First-principles data

Q: What does r2SCAN meta-GGA give for KCuCl2 (space group #122) (-1.5% biaxial strain in the (001) plane)?
A: The strain normal to the (001) plane is 2.667 %.

Q: What does DFT (PBEsol) give for MnCuCo4Sn2 (space group #123) (+1.5% biaxial strain in the (001) plane)?
A: The strain normal to the (001) plane is -2.601 %.

Task: estimate the HSE06+D3 result for tetragonal BiOBr (-1.5% biaxial strain in the (001) plane).
Answer: strain normal to the (001) plane 2.045 %

Task: estimate the HSE06 hybrid DFT result for LiAgGa2S4 (space group #121) (+2.4% biaxial strain in the (001) plane).
Answer: strain normal to the (001) plane -2.563 %

Task: estimate the r2SCAN meta-GGA result for scheelite-type BaMoO4 (space group #88) (-1.5% biaxial strain in the (001) plane).
Answer: strain normal to the (001) plane 1.613 %

Q: What does r2SCAN meta-GGA give for YCu2Sn2 (space group P4/nmm) (+1% biaxial strain in the (001) plane)?
A: The strain normal to the (001) plane is -1.027 %.